Calculated properties

Calculations on ordered CsYbAs0.5P0.5 (space group P4mm) with r2SCAN+rVV10 yield an energy above the convex hull of 42 meV/atom, a crystal binding energy relative to isolated atoms of 3.13 eV per atom, a total density of states (TDOS) at E_F of 0.35 per eV per atom, an unrenormalized Sommerfeld coefficient γ_0 of 2.46 mJ/(mol K²), a mass per unit volume of 5.79 g/cm3 and an E_form (SOC) of -1.002 eV per atom.